1. Ge5C3 (P-43m, no. 215): PBEsol volume of the unit cell 115.4 Å³, number of atoms in the cell 8
2. Ti4AgAl3 (I4/mmm, no. 139): HISS cell volume V 258.5 Å³, number of formula units Z 2
3. C18H10Cl2O2Te2 (P21/c): r2SCAN+D3(BJ) volume of the unit cell 826.1 Å³, number of formula units Z 2
4. Mn6CoOs (Cmmm, no. 65): r2SCAN conventional cell volume 215.2 Å³, number of formula units Z 2
5. Cs2S (Fm-3m): r2SCAN+D3(BJ) unit cell volume (Z = 4) 533.0 Å³
6. Cs3Sc2PaSe6 (C2/m, no. 12): r2SCAN+rVV10 volume of the conventional unit cell 721.7 Å³, number of formula units Z 2
7. WIrGe (F-43m, no. 216): LAK conventional cell volume (Z = 4) 210.0 Å³
8. magnesium metagermanate (Cm, no. 8): SevenNet-0 (machine-learned potential) unit-cell volume (20 atoms) 225.4 Å³